{"formula": "rhombohedral WB2 (tungsten diboride)", "sg": "R-3m, #166", "xc": "optB88-vdW", "remark": "doubtful: it includes the strain energy of another functional's geometry", "ΔEf [eV/atom]": -0.3}
{"formula": "La3TiSe6", "sg": "Cmc21", "xc": "r²SCAN+rVV10", "ΔEf [eV/atom]": -2.0}
{"formula": "rhombohedral As8Ba4CeTh3", "sg": "R-3m, #166", "xc": "r²SCAN+rVV10", "ΔEf [eV/atom]": -1.6}
{"formula": "Nd3ScBi5", "sg": "P63/mcm", "xc": "r²SCAN+rVV10", "ΔEf [eV/atom]": -1.0}
{"formula": "triclinic CeCl6Se4", "sg": "P-1, #2", "xc": "r²SCAN+rVV10", "ΔEf [eV/atom]": -1.2}
{"formula": "CaSnSb2", "sg": "I4/mcm", "xc": "r²SCAN+rVV10", "ΔEf [eV/atom]": -0.5}
{"formula": "monoclinic CdNa4Se6Si2", "sg": "C2, #5", "xc": "DFT-r2SCAN", "ΔEf [eV/atom]": -1.0}
{"formula": "tetragonal Br2CsF4GeRb", "sg": "I-4m2, #119", "xc": "SevenNet-0 (machine-learned potential)", "ΔEf [eV/atom]": -2.2}
{"formula": "orthorhombic Cu3Ga4Mg2", "sg": "Fmmm, #69", "xc": "DFT-r2SCAN", "ΔEf [eV/atom]": -0.2}
{"formula": "Eu2SnS4", "sg": "Pbam", "xc": "r²SCAN+rVV10", "ΔEf [eV/atom]": -1.7}
{"formula": "orthorhombic BaCoN", "sg": "Pnma, #62", "xc": "DFT-r2SCAN", "ΔEf [eV/atom]": -0.6}
{"formula": "monoclinic NaSe6Th2Tl3", "sg": "C2/m, #12", "xc": "r²SCAN+rVV10", "ΔEf [eV/atom]": -1.3}
{"formula": "cubic Ge6Ru7U4", "sg": "Im-3m, #229", "xc": "DFT-r2SCAN", "ΔEf [eV/atom]": -0.6}
{"formula": "monoclinic C2N5Ti6Zr", "sg": "Cm, #8", "xc": "PET-OMat-S (machine-learned potential)", "ΔEf [eV/atom]": -1.5}
{"formula": "La8CoNi2Ru", "sg": "P2/m", "xc": "DFT-r2SCAN", "ΔEf [eV/atom]": -0.1}
{"formula": "triclinic Br8Co2KRb", "sg": "P1, #1", "xc": "r²SCAN+U+rVV10", "ΔEf [eV/atom]": -0.9}
{"formula": "tetragonal InPd5Se2", "sg": "I4/mmm, #139", "xc": "r²SCAN+rVV10", "ΔEf [eV/atom]": -0.4}
{"formula": "cubic BaSrTi2O6 (BST 50/50)", "sg": "Fm-3m, #225", "xc": "DFT-r2SCAN", "ΔEf [eV/atom]": -3.4}
{"formula": "scheelite-type sodium cerium double molybdate", "sg": "I-4, #82", "xc": "r²SCAN+U", "ΔEf [eV/atom]": -2.5}
{"formula": "rhombohedral Cd2Pb3Te5", "sg": "R-3m, #166", "xc": "DFT-r2SCAN", "ΔEf [eV/atom]": -0.5}
{"formula": "tetragonal Ru4SnY5", "sg": "P4/mmm, #123", "xc": "DFT-r2SCAN", "ΔEf [eV/atom]": -0.4}
{"formula": "CsAg3I4", "sg": "C2/m", "xc": "r²SCAN+rVV10", "ΔEf [eV/atom]": -0.7}
{"formula": "orthorhombic AgCl4CuNa2", "sg": "Pmn21, #31", "xc": "r²SCAN+rVV10", "ΔEf [eV/atom]": -1.3}
{"formula": "trigonal Ag4CuIn3", "sg": "P3m1, #156", "xc": "SOGGA11", "ΔEf [eV/atom]": 0.0}
{"formula": "orthorhombic Hf3Li14O14Rb2", "sg": "Immm, #71", "xc": "DFT-r2SCAN", "ΔEf [eV/atom]": -2.5}
{"formula": "Cs2CaSnBr6", "sg": "Fm-3m", "xc": "r²SCAN+rVV10", "ΔEf [eV/atom]": -1.8}
{"formula": "orthorhombic NaLaTi2O6 (sodium lanthanum titanate)", "sg": "Pmn21, #31", "xc": "DFT-r2SCAN", "ΔEf [eV/atom]": -3.3}
{"formula": "rhombohedral RbS2Sm", "sg": "R-3m, #166", "xc": "r²SCAN+rVV10", "ΔEf [eV/atom]": -2.2}
{"formula": "CuGaGe", "sg": "P4/nmm", "xc": "DFT-r2SCAN", "ΔEf [eV/atom]": 0.0}
{"formula": "stannite BeCu2S4Sn", "xc": "DFT-r2SCAN", "ΔEf [eV/atom]": -0.6}
{"formula": "VPO5", "sg": "C2/c", "expt.": "VPO5 (phase not stated): formation enthalpy = -1658.5 kJ/mol (298 K)", "xc": "DFT-r2SCAN", "ΔEf [eV/atom]": -2.1}
{"formula": "monoclinic HfRb2Se6U2", "sg": "C2/m, #12", "xc": "r²SCAN+rVV10", "ΔEf [eV/atom]": -1.6}